DFT results

Task: estimate the PET-MAD-S 1.6+D3(BJ) (machine-learned potential) result for As₁₄In₂Te₁₉ (P1) (close dopant pair).
Answer: energy of the pair relative to the two isolated defects 0.054 eV

Task: estimate the PET-MAD-S 1.6+D3(BJ) (machine-learned potential) result for the Fr-Ga-Sn compound Fr₆Ga₈Sn (Cm) (dopant pair: middle).
Answer: energy of the pair relative to the two isolated defects 0.063 eV

Task: estimate the MACE-MPA-0 (machine-learned potential) result for the ruthenium lead boride Ru₈PbB₉ (R3m) (close dopant pair) (remark: doubtful: the cell, or its vacuum, may be too small for this result).
Answer: energy of the pair relative to the two isolated defects -2.595 eV